Computed values

| compound | symmetry | functional | remark | result |
|---|---|---|---|---|
| ZrRuSi4C6 | Pmm2 | PBEsol | - | cell volume 137.4 Å³; number of formula units Z 1; volume per atom 11.45 Å³ |
| CsGaTe2 | I4/mcm | r²SCAN | - | cell volume (16 atoms) 607.4 Å³; volume per atom 37.96 Å³ |
| HgZnSeTe | R3m | Stillinger-Weber (force field) | - | cell volume (hexagonal axes, 12 atoms) 338.7 Å³ |
| Sc2Ir3Zn | P-3m1 | SG4 | - | cell volume 91.38 Å³; number of formula units Z 1; volume per atom 15.23 Å³ |
| Li2RhSb | F-43m | r2SCAN-L | - | cell volume (Z = 4) 243.9 Å³ |
| ScNb2AlB4 | P6_3/mmc | r²SCAN | - | cell volume (16 atoms) 185.4 Å³; volume per atom 11.59 Å³ |
| MgCd2Te3 | P63mc | PBE | - | cell volume 428.2 Å³; number of atoms in the cell 12 |
| MgAl2HfO6 | R3 | PBEsol | - | cell volume (hexagonal axes, Z = 3) 292.1 Å³ |
| Ho2Cu4Ge3Si | P4mm | r²SCAN | - | cell volume 162.2 Å³; number of formula units Z 1 |
| Zr3AuAl3Si2 | P-62m | HSE06 | - | cell volume (Z = 1) 155.5 Å³; volume per atom 17.28 Å³ |
| Cs4Ge(P2Se6)2 | Pca21 | optB88-vdW | - | cell volume (Z = 4) 2690 Å³ |
| Sc8Hf2Zr | P-1 | PBEsol | doubtful: it relaxed to a cell whose proportions differ from the given one's by over 8% | cell volume 251.2 Å³; number of formula units Z 1 |
| BaIr2 | P6/mmm | r²SCAN | - | cell volume 77.73 Å³; number of atoms in the cell 3 |
| GePb4C4Sn | I-4 | mBEEF | - | cell volume 404.1 Å³; number of formula units Z 2; volume per atom 20.20 Å³ |
| In4GaAlAs6 | Cm | PET-OMAD-S (machine-learned potential) | - | cell volume (Z = 2) 632.2 Å³; volume per atom 26.34 Å³ |
| BaCaIrZn6 | P3m1 | r²SCAN | - | cell volume 177.9 Å³; number of atoms in the cell 9; volume per atom 19.77 Å³ |